First-principles data

Task: estimate the r2SCAN result for Nb on Hf's site next to Zr on Hf's site in monoclinic HfO2 (P21/c).
Answer: lowest energy found at a separation of 4.54 Å relative to the nearest-neighbor pair (charge state +1) 0.01 eV

Q: What does r2SCAN give for an Al-on-Ga substitution adjacent to a Ca-on-Ga substitution (AlGa–CaGa) in GaN?
A: The lowest energy found at a separation of 4.5 Å relative to the nearest-neighbor pair (charge state -1) is 0.04 eV.